With r2SCAN meta-GGA, we obtain for V2Rh3Ir3 (Amm2) (remark: metallic, and in good metals electrons carry most of the heat) a ratio of bulk modulus to shear modulus of 1.85, a longitudinal sound velocity of 5.99 km/s, a transverse acoustic velocity of 3.36 km/s, a mean sound velocity v_m of 3.73 km/s, a Debye temp. of 466 K and a minimum lattice contribution to the thermal conductivity of 1.2 W/(m·K).